When V4SiSe8 [F-43m] is calculated with r2SCAN (remark: without LO-TO splitting), the highest optical phonon frequency at Γ is 374 1/cm.
We ran r2SCAN on an Al1 Ho2 Si2(011) slab [Immm, No. 71] (outermost layer HoSi, subsurface Al) and found that its perpendicular relaxation of the outermost silicon atoms away from the slab's central plane is 0.03 Å and its perpendicular relaxation of the outermost holmium atoms away from the slab's central plane is 0.01 Å.
When C2H3O7PU [P21/c] is calculated with r2SCAN+rVV10, the elastic constant C44 is 11.9 GPa, the elastic constant C55 is 17.5 GPa, the elastic constant C66 is 22.1 GPa, the elastic constant C15 is -7.9 GPa, the elastic constant C25 is -8.0 GPa and the elastic constant C35 is -0.8 GPa.
When Li3 Np2 Rb1 S6 [C2/m, No. 12] is calculated with r2SCAN+rVV10, the magnetization M is 0.00 Bohr magnetons per atom.
We ran r2SCAN+rVV10 on Bi2 Ru1 Y5 [Pnma, No. 62] and found that its cell volume per atom is 27.7 A^3/atom.
When Co2Mn3Fe(PO4)6 [P1] is calculated with r2SCAN+U, the dNN(P–O) is 1.49 Å, the dNN(Mn–O) is 1.83 Å, the dNN(Fe–O) is 1.92 Å and the dNN(Co–O) is 2.05 Å.
We ran PBEsol on Hf1 Mo4 O16 Zr1 [C2, No. 5] (+0.5% biaxial strain in the (001) plane) and found that its theoretical electronic band gap is 2.92 eV.
We ran r2SCAN with spin–orbit coupling on Li1 P1 [P2_1/c, No. 14] (remark: The undoped crystal's own electrons and holes change the coefficient by 10 μV/K or more up to 10¹⁸ per cm³ at 900 K, and the second set's often at heavier doping and lower temperature too. Those values hang on the gap, and on giving electrons and holes the same relaxation time. r2SCAN usually makes a gap too narrow. HSE06 gives these bands a gap of 1.49 eV) and found that its Seebeck coefficient α (undoped, direction of maximum σ, T = 600 K) is -86 μV/K, its Seebeck coefficient α (undoped, direction of maximum σ, T = 900 K) is -66 μV/K, its intrinsic thermopower along the second most conductive direction at 600 K is 453 μV/K, its intrinsic thermopower along the second most conductive direction at 900 K is 477 μV/K, its undoped Seebeck coefficient along the third-best conducting direction at 600 K is -488 μV/K and its undoped Seebeck coefficient along the third-best conducting direction at 900 K is -414 μV/K.
We ran r2SCAN on Ag1 Ba2 F2 O2 [I4/mmm, No. 139] and found that its average Bader charge of Ag is 0.80 e, its average Bader charge of Ba is 1.63 e, its average Bader charge of O is -1.18 e and its average Bader charge of F is -0.86 e.
When Ce1 N4 Sr2 Th1 [P2/m, No. 10] is calculated with r2SCAN, the ΔHf is -1.46 eV atom⁻¹.
We ran r2SCAN+U+rVV10 on Au1 Cr1 F7 [P-1, No. 2] and found that its largest atomic magnetic moment is 1.55 Bohr magnetons, its Js is 0.00 T and its magnetic energy difference ΔE = E_other − EFM (lowest-energy other order) is -3 meV per magnetic atom.
We ran r2SCAN+U on the (001) surface of NiC2O4 [P21/c] (ending in O over O and C) and found that its on-site magnetic moment μ of the outermost Ni atoms is 1.69 Bohr magnetons.
We ran PBEsol on Ga4 Mn2 Y1 [I4/mmm, No. 139] and found that its mean density of states in a window of roughly ±0.2 eV centred on EF is 0.573 states/eV per atom, its electron spin polarization in an energy window around EF is 0.45 %, its GH is 58.26 GPa, its Hill Young's modulus EH is 147.0 GPa, its elastic constant C11 is 184.0 GPa and its elastic constant C12 is 82.13 GPa.
When Cu2 O3 Si1 [Cmc2_1, No. 36] is calculated with strained cells' stresses (r2SCAN), the longitudinal elastic constant cl (input to AMSET) is 88 GPa.
When a RuAl(110)/MgPdF6(01-12) Schottky contact is calculated with r2SCAN+rVV10 with HSE06 band edges (remark: this method failed a lab check: a barrier's change between two metals on one substrate), the Schottky barrier to the conduction band is 0.86 eV and the Schottky barrier to the valence band is 3.38 eV.
When Co2 Mg1 Sc3 [P4/mmm, No. 123] is calculated with r2SCAN, the electric field gradient (EFG) Vzz at magnesium nuclei is -0.79 ×10²¹ V/m², the EFG asymmetry (Mg) is 0.00, the Mg quadrupolar coupling constant CQ (absolute value) is 3.78 MHz, the highest NQR transition frequency for Mg is 1.14 MHz, the electric field gradient (EFG) Vzz at cobalt nuclei is 0.56 ×10²¹ V/m² and the EFG asymmetry (Co) is 0.00.
We ran r2SCAN shifted to the HSE06 gap with spin–orbit coupling on Ag1 Bi1 Cl2 S1 [Cmcm, No. 63] and found that its refractive index along the a axis at 589 nm is 3.19, its real part of the refractive index for E ∥ b at 589 nm is 2.86 and its c-axis refractive index at 589 nm is 2.83.
When Ga2 Rh1 Ti2 [P4/mbm, No. 127] is calculated with r2SCAN, the average Bader charge of Ti is 1.35 e, the average Bader charge of Rh is -1.16 e and the average Bader charge of Ga is -0.77 e.
When a Cd4 Se1 Te3(110) slab [P-43m, No. 215] (outermost layer Cd, subsurface 2 Te, from the bulk band edges) is calculated with HSE06, the conduction band minimum below the vacuum level is 4.43 eV.
When As5 At1 Ba8 [I-4, No. 82] is calculated with r2SCAN+rVV10, the Ba 5p PDOS per atom integrated over occupied states is 6.0, the occupied Ba 5p band center relative to the valence band maximum is -13.23 eV, the As 4s PDOS per atom integrated over occupied states is 1.8, the occupied As 4s band center relative to the valence band maximum is -8.75 eV, the As 4p PDOS per atom integrated over occupied states is 5.0 and the occupied As 4p band center relative to the valence band maximum is -0.80 eV.
We ran r2SCAN+rVV10 on Ag1 In1 S1 Se3 Zn2 [P1, No. 1] and found that its shear modulus is 21 GPa and its Young's modulus E is 57 GPa.
When Ag1 Co1 P1 [F-43m, No. 216] (on the lattice of RhCoP) is calculated with r2SCAN, the magnetization M is 0.42 Bohr magnetons per atom.
When Al_Sn (next to 3 Ge and 1 Si) in Ge7 Si3 Sn2 [Cm, No. 8] (1 in 6) is calculated with HSE06, the energy of substitution is -0.13 eV.
When Ag2 Ru1 Sc3 [P4/mmm, No. 123] is calculated with r2SCAN, the mean density of states in a window of roughly ±0.2 eV centred on EF is 0.613 states/eV per atom, the unscreened plasma energy averaged over polarisation directions is 4.896 eV, the free-carrier plasma energy in the ab plane is 4.641 eV, the c-axis unscreened plasma energy is 5.369 eV, the mean ρ0 × λ over crystal directions is 11.50 10⁻¹⁶ Ω m² and the ρλ figure of merit for basal-plane transport is 12.89 10⁻¹⁶ Ω m².